When Ra₂CaC₆O₆N₆ (space group No. 148) is calculated with DFT (r2SCAN), the convex hull distance ΔE_hull is 0.0 meV atom⁻¹, the cohesion energy is 5.95 eV per atom, the calculated density is 4.59 g/cc and the energy of formation including the spin-orbit interaction is -1.356 eV per atom.